{"formula": "orthorhombic TbMnO3", "xc": "vdW-DF3-opt2", "remark": "in its own antiferromagnetic order; 4f moments left out", "net magnetic moment μ [Bohr magnetons per atom]": 0.00}
{"formula": "GdPtP", "sg": "P-6m2, #187", "case": "(11-20) face, 8.2 Å film", "xc": "PBEsol", "net magnetic moment μ [Bohr magnetons per atom]": 2.34}
{"formula": "FeNi2Pt3", "sg": "Cmmm, #65", "xc": "r²SCAN", "net magnetic moment μ [Bohr magnetons per atom]": 1.04}
{"formula": "CsNdS2", "sg": "P63/mmc", "case": "+3% biaxial strain in the (0001) plane, other dimensions held", "xc": "r²SCAN", "net magnetic moment μ [Bohr magnetons per atom]": 0.75}
{"formula": "CoIrPd8", "sg": "Cmmm", "xc": "r²SCAN", "net magnetic moment μ [Bohr magnetons per atom]": 0.48}
{"formula": "CsIr4Al3Si", "sg": "P4/nmm, #129", "xc": "r2SCAN+rVV10", "net magnetic moment μ [Bohr magnetons per atom]": 0.00}
{"formula": "FeGa4Al", "sg": "I4/mcm, #140", "xc": "r²SCAN", "net magnetic moment μ [Bohr magnetons per atom]": 0.28}
{"formula": "RhSi64", "sg": "P-43m, #215", "xc": "r²SCAN", "net magnetic moment μ [Bohr magnetons per atom]": 0.00}
{"formula": "Tl2CaNpS4", "sg": "P2/m, #10", "xc": "r2SCAN+rVV10", "net magnetic moment μ [Bohr magnetons per atom]": 0.00}
{"formula": "AuNiO2", "sg": "C2/c, #15", "case": "on the lattice of AgNiO2", "xc": "PBEsol", "net magnetic moment μ [Bohr magnetons per atom]": 0.19}
{"formula": "Ca5C4S", "sg": "Cm, #8", "xc": "r²SCAN", "net magnetic moment μ [Bohr magnetons per atom]": 0.04}
{"formula": "Cs2Li2PaSe4", "sg": "C2/m, #12", "xc": "r2SCAN+rVV10", "net magnetic moment μ [Bohr magnetons per atom]": 0.00}